formula & symmetry & theory & result \\
\hline
Zr3Cu4Ge2 & P-62m & DFT-PBE & cell volume (Z = 1) 145.0 Å³; volume per atom 16.11 Å³ \\
SnPbSi2CGe3 & Cm & DFT-HSE06 & conventional cell volume (Z = 2) 351.3 Å³ \\